Simulation summary

compound; space group; system; theory; result
trigonal CaRhTeO6; P312; -; DFT-r2SCAN; site moments (Rh) 0.50 μB
trigonal SnGe8; P-3; -; r2SCAN+rVV10; "shear modulus 50 GPa; Young's modulus 120 GPa"
monoclinic Ba2SrWO6; C2/m; -; DFT-HSE06; calculated band gap 4.3 eV
cubic GaP; -; magnesium-on-gallium substitution next to a zinc-on-gallium substitution; DFT-r2SCAN; binding energy (positive if they attract) (Mg_Ga(-1) + Zn_Ga(-1) → Mg_Ga–Zn_Ga(-2)) -0.34 eV
tetragonal chalcocite (Cu2S); -; electrons as charge carriers; HSE06+SOC; "Seebeck coefficient at 300 K (doping 1e+18 per cm³) -332 μV/K; Seebeck coefficient at 300 K (doping 1e+19 per cm³) -153 μV/K; Seebeck coefficient at 300 K (doping 1e+20 per cm³) -63 μV/K"
orthorhombic Ca2Si (100)/cubic PbS (100); -; -; r2SCAN+rVV10; "work of separation 1.06 J/m²; shortest distance across 2.69 Å"
monoclinic Rb3NaAuICl2; Pm; -; PBEsol+D3; volume 35 Å³/atom
tetragonal ordered Mg0.4Cd0.6Se; I-4m2; cadmium-site vacancy, lattice site 4e (0, 0, 0.2), growth environment where the defect forms most readily; r2SCAN+rVV10 with HSE06 band edges; formation energy with Fermi level in mid gap 1.87 eV
Sr5Ge2N6; C2/c; holes; r2SCAN+SOC; "Seebeck coefficient at 300 K (doping 1e+18 per cm³) 599 μV/K; Seebeck coefficient at 300 K (doping 1e+19 per cm³) 401 μV/K; Seebeck coefficient at 300 K (doping 1e+20 per cm³) 207 μV/K"
orthorhombic CaMgS2; Cmcm; -; LMBJ; mean electron mass 0.69 m_e
C14H14CoN2O8; P-1; -; r2SCAN+rVV10; "mean phonon frequency (N) 852 cm-1; mean phonon frequency (H) 1675 cm-1; mean phonon frequency (Co) 205 cm-1; mean phonon frequency (C) 875 cm-1; mean phonon frequency (O) 463 cm-1"
tetragonal Tl5Se2I; I4/mcm; -; r2SCAN+SOC; "valence spin splitting 0.00 meV; valence spin splitting coefficient α 0.00 eV Å; conduction spin splitting 0.00 meV; conduction spin splitting coefficient α 0.00 eV Å"
fluorite-type PtSn2; Fm-3m; -; DFT-r2SCAN; "highest mode slope 3.3 cm-1/GPa; highest mode Gruneisen parameter 2.30; least Gruneisen parameter of modes from 50 cm-1 2.3; bulk modulus 105 GPa"
triclinic Li4CrVTe2O12; P1; -; DFT-r2SCAN; "effective density of valence states at 300 K 1.2e+20 per cm³; distance to the next valence band of its spin 0.25 eV; distance to the valence top of the other spin 1.50 eV"
trigonal WMo3SSe7; P3m1; neutral native selenium interstitial, 36-site supercell; DFT-HSE06; "calculated widest gap near the Fermi level 0.723 eV; calculated gap between filled and empty levels 0.723 eV"
rhombohedral LaRu3IrSb12; R-3; temperature: 300; DFT-r2SCAN; "lattice thermal conductivity in its best direction at 300 K by the Boltzmann equation in r2SCAN 2.33 W/(m K); mean lattice thermal conductivity with one isotope of each element at 300 K by the Boltzmann equation in r2SCAN 2.08 W/(m K); share of the heat-carrying phonons' scattering that is by four-phonon collisions at 300 K by the Boltzmann equation in r2SCAN 14.0 %; free path beyond which half of the heat is carried at 300 K by the Boltzmann equation in r2SCAN 11.4 nm; lattice thermal conductivity along a at 300 K by the Boltzmann equation in r2SCAN 1.89 W/(m K); lattice thermal conductivity along b at 300 K by the Boltzmann equation in r2SCAN 1.89 W/(m K)"
trigonal ScTiBe2Si2; P-3m1; -; DFT-r2SCAN; "absorption of a small sphere in water (400 to 700 nm) 15 μm²/μm³; absorption of a small sphere in water (700 to 1350 nm) 6.0 μm²/μm³"
monoclinic Mg8ZnGa2; C2/m; -; DFT-r2SCAN; elastic constant (C46) -0.3 GPa
rhombohedral KBaBi2CrTc3O12; R3; -; DFT-r2SCAN; volume 13 Å³/atom
orthorhombic CsNbB2O6 (010) surface; Pmn2_1; O termination above Cs and Nb, from the bulk band edges; DFT-HSE06; surface ionization energy 6.8 eV
hexagonal ZnO (10-10)/rhombohedral ZnPdF6 (01-12) interface; -; -; r2SCAN+rVV10 with HSE06 band edges; "valence offset (film less substrate) 2.44 eV; conduction offset (film less substrate) 1.06 eV"
rhombohedral GaS; R3m; -; r2SCAN+rVV10; "switching barrier upper bound 321 meV/atom; polar well depth upper bound 5.4 meV/atom; non-polar reference's energy above the crystal 5.4 meV/atom"
Cu5ZnAl2; Cmmm; -; DFT-PBEsol; bulk modulus 143 GPa
tetragonal SrZn2WN4; I-42m; -; DFT-r2SCAN; "field gradient Vzz (Sr) 5.62 ×10²¹ V/m²; field gradient's asymmetry (Sr) 0.00; quadrupole coupling size (Sr) 41.5 MHz; highest NQR line (Sr) 6.91 MHz; field gradient Vzz (Zn) 8.58 ×10²¹ V/m²; field gradient's asymmetry (Zn) 0.00"